{"formula": "triclinic Cu5Si2S7", "sg": "P1", "case": "silver replacing copper (Ag_Cu) (site 3 of 3), 1/10 substitution", "xc": "DFT (r2SCAN)", "unit-cell edge length a [angstrom]": 5.315, "b-axis lattice constant [angstrom]": 6.391, "c [angstrom]": 8.163, "avg. dopant–NN distance (4 neighbors) [angstrom]": 2.482, "atomic volume change ΔΩ/Ω0 [%]": 2.191}
{"formula": "BiCu2VO6", "sg": "P-1", "xc": "r2SCAN+U", "ΔE_hull [meV atom⁻¹]": 23, "theoretical density [g/cc]": 6.27, "heat of formation with spin-orbit effects included [eV/atom]": -1.484}
{"formula": "epsilon-Ni3N", "case": "(11-20) surface plane, 9.1 Å slab", "xc": "DFT (r2SCAN)", "average nearest-neighbor distance ⟨dNN⟩ [angstrom]": 1.835, "separation of the film's two opposite outermost atomic planes [angstrom]": 8.028, "minimum distance between any two atoms [angstrom]": 1.773}
{"formula": "triclinic C24H12F8I2N6O2", "sg": "P-1", "xc": "r2SCAN+rVV10", "energy offset between the first and second valence bands [eV]": 0.00}
{"formula": "rhombohedral Ge2Bi2Se5", "sg": "R3m", "xc": "r2SCAN+rVV10", "lowest optical phonon frequency at Γ (imaginary shown as negative) [cm-1]": 25.85}
{"formula": "Pm-3m Sr3SnO(110) on Pnma K2SO4(010)", "xc": "r2SCAN+rVV10", "remark": "this method failed a lab check: work of separation", "work of separation W_sep [J m-2]": 0.471}
{"formula": "C8H7F3O6PbS", "sg": "P-1", "xc": "r2SCAN+rVV10", "NN H–O separation [angstrom]": 0.97, "NN H–C separation [angstrom]": 1.08, "NN C–O separation [angstrom]": 1.29, "NN C–F separation [angstrom]": 1.33, "NN O–S separation [angstrom]": 1.44, "NN Pb–O separation [angstrom]": 2.33}
{"formula": "triclinic ZnNiP2O7", "sg": "P-1", "xc": "r2SCAN+U", "mean Zn Bader volume [Å³]": 10.1, "mean Ni Bader volume [Å³]": 8.9, "mean P Bader volume [Å³]": 2.8, "mean O Bader volume [Å³]": 13.2}
{"formula": "La2ScIn", "sg": "I4/mmm", "xc": "DFT (r2SCAN)", "heat of formation [eV/atom]": -0.31}
{"formula": "tetragonal Ag4I2BrCl", "sg": "I-42m", "xc": "r2SCAN+rVV10", "computed band gap [eV]": 1.72}
{"formula": "CdTe", "case": "tungsten replacing cadmium (W_Cd)", "xc": "DD-RSH-CAM", "E_ZPL (electron capture, initial charge +2) [eV]": 1.18, "lattice reorganization energy λ (e⁻ capture, initial q = +2) [eV]": 0.30, "mean energy of the phonons coupled to electron capture by a center of charge +2 [meV]": 15, "lower limit on the Huang–Rhys factor for electron capture by a center of charge +2": 20.7, "classical barrier for electron capture by multiphonon emission at a center of charge +2 [eV]": 0.64, "emission peak energy for radiative electron capture in charge state +2 [eV]": 0.88}
{"formula": "Mg3PtO2(BO3)2", "sg": "C2/m", "xc": "DFT (r2SCAN)", "vibrational contribution to the free energy at 50 K [meV atom⁻¹]": 95, "vibrational contribution to the free energy at 100 K [meV atom⁻¹]": 95, "vibrational contribution to the free energy at 200 K [meV atom⁻¹]": 90, "vibrational contribution to the free energy at 298 K [meV atom⁻¹]": 79, "vibrational contribution to the free energy at 600 K [meV atom⁻¹]": 15, "vibrational contribution to the free energy at 1000 K [meV atom⁻¹]": -120}